Rb2Na(O2)4 in No. 12 by r2SCAN meta-GGA -> cell volume 378.4 Å³, number of formula units Z 2